Simulation summary

According to r2SCAN, HfTi<sub>4</sub>N in C2/c, no. 15 (remark: metallic, and in good metals electrons carry most of the heat) has a K/G of 1.90, a longitudinal wave velocity of 5.97 km/s, a transverse acoustic velocity of 3.32 km/s, an average speed of sound of 3.70 km/s, a Debye characteristic temperature of 439 K and a κ<sub>ph</sub>,min of 1.1 W/mK.